According to DFT-PBEsol, Cd2HgZn2Te5 (I-4m2) has a conduction-band effective mass of 0.04 m_e.
At the r²SCAN+rVV10 level, Ca(SeH)I (P63mc) shows a conduction-band effective mass of 0.73 m_e.
At the r²SCAN+rVV10 level, AgPSe4 (P-1) shows a conduction-band effective mass of 0.94 m_e.
According to GLLB-SC, ordered SrSe0.25Te0.75 (Cmmm) (+2.4% strain applied along the [100] axis) (remark: doubtful) has a conduction-band effective mass of 0.39 m_e.
At the DFT-r2SCAN level, ZnSO4 (I-4) shows a conduction-band effective mass of 0.58 m_e.
At the DFT-r2SCAN level, LaZnAsO (R-3m) shows a conduction-band effective mass of 0.38 m_e.
At the r²SCAN+U level, U(PO4)Cl (Cmcm) shows a conduction-band effective mass of 7.30 m_e.
At the r²SCAN+D3(BJ)-ATM level, Ca4Ta2O9 (P63/m) shows a conduction-band effective mass of 1.47 m_e.
According to r²SCAN+U+rVV10, Rb3K3FeBr8 (C2/m) has a conduction-band effective mass of 40.00 m_e.
At the DFT-HSE06 level, KMg4PAs2 (P4/mmm) (pressure: 1 GPa) shows a conduction-band effective mass of 0.38 m_e.
At the r²SCAN+D3(BJ)-ATM level, K2LiInCl6 (P-3m1) shows a conduction-band effective mass of 0.62 m_e.
According to DFT-PBEsol, ilmenite-type magnesium metagermanate (-0.5% strain applied along the [1-100] axis) has a conduction-band effective mass of 0.33 m_e.
At the r²SCAN+U level, Ca2NbVO6 (P21/c) shows a conduction-band effective mass of 1.20 m_e.
According to DFT (LDA), Ca2CdO3 (Immm) has a conduction-band effective mass of 0.32 m_e.
According to DFT-r2SCAN, NaScIn2F6 (R3m) has a conduction-band effective mass of 0.49 m_e.
At the DFT-r2SCAN level, uranyl metavanadate (UV2O8) (Pnma) shows a conduction-band effective mass of 13.00 m_e.
According to r²SCAN+U, titanium(III) oxide (Ti2O3) (Cc) has a conduction-band effective mass of 4.70 m_e.
According to DFT-PBEsol, Sr4PbTe3Se2 (Cm) (remark: doubtful) has a conduction-band effective mass of 0.39 m_e.
At the r²SCAN+rVV10 level, Rb2NbCl5F (I4mm) shows a conduction-band effective mass of 3.20 m_e.
According to MGGAC, KTlO2 (P-3m1) has a conduction-band effective mass of 0.34 m_e.
At the DFT-r2SCAN level, La2PbSnO6 (R-3) shows a conduction-band effective mass of 0.94 m_e.
At the DFT-r2SCAN level, Ga3BN4 (Cm) shows a conduction-band effective mass of 0.28 m_e.
At the vdW-DF3-opt2 level, LiNaNb2S6 (Pmm2) (remark: doubtful: the gap is so narrow that the bands may be inverted) shows a conduction-band effective mass of 0.26 m_e.
At the vdW-DF3-opt1 level, ZrGeSSe3 (Cmc21) shows a conduction-band effective mass of 0.47 m_e.
According to DFT-PBEsol, Ag3PSe4 (Pmn21) (biaxially strained by +3% in the (001) plane) (remark: doubtful: the gap is so narrow that the bands may be inverted) has a conduction-band effective mass of 0.13 m_e.
At the DFT-r2SCAN level, RbAcW2O8 (C2/m) shows a conduction-band effective mass of 8.40 m_e.
According to DFT (LDA), Ba2MgCrO6 (Fm-3m) has a conduction-band effective mass of 0.97 m_e.
According to DFT-r2SCAN, KCd2P3O10 (P21/m) has a conduction-band effective mass of 0.49 m_e.
At the DFT-r2SCAN level, Sr2PH (P21/c) shows a conduction-band effective mass of 1.10 m_e.
At the DFT-r2SCAN level, Th2AmO6 (P-3m1) shows a conduction-band effective mass of 17.00 m_e.
At the r²SCAN+rVV10 level, GaSeS (P1) shows a conduction-band effective mass of 0.38 m_e.
At the AK13 level, Ti3Pt2NiSi3 (P3m1) (+1% strain applied along the [11-20] axis) (remark: doubtful) shows a conduction-band effective mass of 0.57 m_e.